Rb2TbNpO6 [Fm-3m, no. 225]; HSE06 (remark: 4f levels left out); calculated E_g 3.07 eV
NaBiCl4 [C2/c, no. 15]; r²SCAN+rVV10; volume 29.7 Å³ per atom